DFT results

Within r²SCAN+rVV10, Li2AgReCl8 in #10 is found to have an electrons per atom (filled shells, Ag 4d) of 9.6, a band centre from the valence band top (filled shells, Ag 4d) of -3.15 eV, an electrons per atom (filled shells, Re 5d) of 4.9, a band centre from the valence band top (filled shells, Re 5d) of -3.40 eV, an electrons per atom (filled shells, Cl 3p) of 5.5 and a band centre from the valence band top (filled shells, Cl 3p) of -2.92 eV.